Calculated properties

DFT-r2SCAN predicts that Sc₃AgN in Imma has an energy above hull of 0.0 meV/atom, a cohesive energy of 4.97 eV/atom, a states at Fermi level of 0.84 per eV per atom, an unenhanced Sommerfeld coefficient of 9.85 mJ/(mol K²) and a density of 4.97 g/cm³.